{"formula": "bixbyite yttrium oxide", "case": "complex formed by F replacing O and Zr replacing Y (F_O–Zr_Y)", "xc": "r²SCAN", "minimum energy found with respect to the nearest pair for charge +2 and defect–defect distance 4.97 Å [eV]": -0.17, "minimum energy found with respect to the nearest pair for charge +2 and defect–defect distance 5.23 Å [eV]": -0.14}
{"formula": "InN2H5F2", "sg": "P21/c", "xc": "r²SCAN+rVV10", "effective hole mass along a direction tilted 7° from the normal to the b–c plane [m₀]": 1.1, "hole effective mass along b [m₀]": 3.9, "m* of holes at 7° from the c-axis [m₀]": 23}
{"formula": "Y6PdSe5", "sg": "C2/m", "xc": "r²SCAN", "11 component of the elastic stiffness tensor in Voigt notation [GPa]": 127, "12 component of the elastic stiffness tensor in Voigt notation [GPa]": 37.0, "13 component of the elastic stiffness tensor in Voigt notation [GPa]": 51.8, "22 component of the elastic stiffness tensor in Voigt notation [GPa]": 129, "23 component of the elastic stiffness tensor in Voigt notation [GPa]": 52.2, "33 component of the elastic stiffness tensor in Voigt notation [GPa]": 113}
{"formula": "silicon tetrafluoride", "sg": "Fdd2", "xc": "HSE06+D3(BJ)", "calculated Eg^dir [eV]": 10.12}
{"formula": "HfLiCsSe3", "sg": "P21/m", "xc": "r²SCAN+rVV10 shifted to the HSE06 gap", "refractive index n (λ → ∞)": 2.41, "ion-clamped dielectric constant": 5.80, "n at 589 nm": 2.72, "optical birefringence (λ → ∞)": 0.240, "Δn(589 nm)": 0.575, "threshold energy for direct absorption of 1 per micrometer [eV]": 2.23}
{"formula": "AlSc3O2", "sg": "P63/mmc", "xc": "r²SCAN", "crystallographic density Dx [g/cc]": 3.82, "signed distance to the hull of all other phases (positive above) [meV atom⁻¹]": 119, "energy of cohesion [eV per atom]": 5.78, "total density of states (TDOS) at EF [per eV per atom]": 0.50}
{"formula": "Hf4NbRu5", "sg": "P4/mmm", "xc": "r²SCAN", "bulk modulus [GPa]": 216}
{"formula": "Ir2RhLa4", "sg": "C2/m", "xc": "r²SCAN", "La 5d PDOS per atom integrated over occupied states": 2.1, "La 5d-band center vs. EF (occupied states) [eV]": -2.38, "La 4f PDOS per atom integrated over occupied states": 0.2, "La 4f-band center vs. EF (occupied states) [eV]": -2.29, "Rh 4d PDOS per atom integrated over occupied states": 8.4, "Rh 4d-band center vs. EF (occupied states) [eV]": -2.35}
{"formula": "MgPdSi", "sg": "P21/c", "xc": "r²SCAN", "46 component of the elastic stiffness tensor in Voigt notation [GPa]": 9.3}
{"formula": "Ti3Ni5Al2", "sg": "P4/mmm", "xc": "r²SCAN", "remark": "doubtful", "mean density of states in a window of roughly ±0.2 eV centred on EF [states/eV per atom]": 0.908}
{"formula": "MoW4Nb", "sg": "C2/m", "case": "at 6 gigapascals", "xc": "LAK", "mean density of states in a window of roughly ±0.2 eV centred on EF [states/eV per atom]": 0.344}
{"formula": "InPt2Mg3", "sg": "Cmmm", "xc": "r²SCAN", "worst-axis ρ0λ [×10⁻¹⁶ Ω m²]": 13.9}